Computed values

r²SCAN with spin–orbit coupling gives Ba₃Li₂Si₂ [No. 57] a spin-orbit-induced spin splitting in the valence band of 0.00 meV, a valence-band spin-splitting coefficient α of 0.00 eV Å, a conduction band spin-splitting energy of 0.00 meV and a conduction-band spin-splitting coefficient α of 0.00 eV Å.

r²SCAN+rVV10 gives Cd2As3I [C2/c] (at 300 K) a κL along a in a single 100 nm grain of 1.1 W/m·K, a κL along b in a single 100 nm grain of 1.1 W/m·K and a lattice thermal conductivity along the c axis within a single 100 nm grain of 0.93 W/m·K.

DFT-PBEsol predicts that Li₂Ba₂PBi [No. 187] has a formation energy from the elements of -0.88 eV/atom.

DFT-HSE06 gives ScGa2AlN4 [P-4m2] (-3% biaxial strain in the (110) plane) a computed band gap of 3.57 eV.

DFT-HSE06 gives Mg on Al's site in GaAl3N4 [P-43m] (remark: further charges may be stable) a (−/0) CTL above the VBM of 0.76 eV and a (−/0) CTL below the CBM of 3.87 eV.

DFT-HSE06 gives Pd₂Rb₄PoSe₂S [No. 25] a computed min. direct gap of 2.01 eV.

DFT-r2SCAN predicts that AlCoFeZr [No. 216] has a closest Fe–Al contact distance of 2.64 Å and a closest Zr–Co contact distance of 2.64 Å.

DFT-HSE06 predicts that the (0001) SnS₂ surface [No. 194] (S-terminated, with Sn beneath, from the bulk band edges) has a surface EA of 5.11 eV. When SnS2 (P-3m1) is measured, the surface electron affinity is 4.24 eV.

DFT-r2SCAN predicts that SnBi₁₂O₂₀ [No. 197] has a dω/dP of the highest-frequency phonon of 5.7 cm-1/GPa, a Grüneisen constant of the highest-frequency vibration of 0.53, a γ_min for phonon modes with ω ≥ 50 cm-1 of -0.4 and a K of 60 GPa.

DFT-r2SCAN gives Cu3GeS4 [Pmn21] a formation energy from the elements of -0.43 eV/atom.

DFT-r2SCAN predicts that Zr₂CrLi₂S₆ [No. 12] has a PDOS(EF) of chromium 3d orbitals per eV per atom of Cr of 0.49, a PDOS(EF) of zirconium 4d orbitals per eV per atom of Zr of 0.88 and a PDOS(EF) of sulfur 3p orbitals per eV per atom of S of 0.077.

r²SCAN with spin–orbit coupling gives n-type conduction in W₄Na₂O₁₃ [No. 12] a S (300 K, doping 1e+18 cm⁻³) of -558 uV/K, a S (300 K, doping 1e+19 cm⁻³) of -360 uV/K, a S (300 K, doping 1e+20 cm⁻³) of -164 uV/K and a S (300 K, doping 1e+21 cm⁻³) of -26 uV/K.

PET-OMAD-S (machine-learned potential) gives AgHg2GaSe4 [I-42m] a bulk modulus B of 53 GPa.

DFT-r2SCAN predicts that Cr₃Ta₂Si [No. 166] has a density of states at the Fermi level of 0.33 per eV per atom.

DFT-HSE06 gives PbZnTi₂ [No. 123] (at the lattice parameters of Ti₂ZnGa) a lowest zone-centre optic mode frequency (negative when imaginary) of 164.6 1/cm.

DFT-r2SCAN predicts that In₂Ti₄Hf₂N [No. 139] has a density of states at the Fermi level of 0.74 per eV per atom.

r²SCAN+U gives WLiNaCl₆ [No. 163] an average spin moment ms per W site including the moments it induces of 2 μ_B.

r²SCAN with HSE06 band edges gives C on Sb's site in La3Cu3Sb4 [I-43d] (in the growth that favours it most) a formation energy (EF = Eg/2) of 4.11 eV.

r²SCAN+rVV10 predicts that C₃₈H₁₆Cl₈O₄S₄ [No. 2] has a magnetization M of 0.00 μB/atom.

DFT-r2SCAN predicts that In₆Ir₄La [No. 121] has an absorptive part of the interband relative permittivity at 3 eV of 11 and an absorptive part of the interband relative permittivity at 5 eV of 8.2.

r²SCAN+rVV10 gives the rhombohedral GeSb₂Te₄(0001)/zinc-blende AlSb(111)B interface a work of separation per unit area of 0.46 J/m2, a shortest film–substrate distance of 2.68 Å and an interface dipole potential of -0.29 eV.

DFT-HSE06 gives a zinc self-interstitial (Znᵢ) in RbZn₂HP₂O₈ [No. 2] (remark: further charges may be stable) a (0/2+) CTL above the VBM of 2.99 eV and a (0/2+) CTL below the CBM of 2.97 eV.

DFT-r2SCAN gives the NbIr/AlGaN₂(10-10) interface an interface energy of 1.68 J/m2.

DFT-r2SCAN predicts that Rh5Ga2P [Pbam] has a PDOS(EF) of rhodium 4d orbitals per eV per atom of Rh of 0.82, a PDOS(EF) of gallium 4s orbitals per eV per atom of Ga of 0.022, a PDOS(EF) of gallium 4p orbitals per eV per atom of Ga of 0.084 and a PDOS(EF) of phosphorus 3p orbitals per eV per atom of P of 0.15.